Formula, Symmetry, Theory, Result
c-hafnium oxide, -, GGA-PBEsol, volume of the unit cell 128.6 Å³; number of atoms in the cell 12
Pb₃MgSe₂Te₂, Cmmm, DFT-LDA, volume of the unit cell (16 atoms) 450.4 Å³; volume per atom 28.15 Å³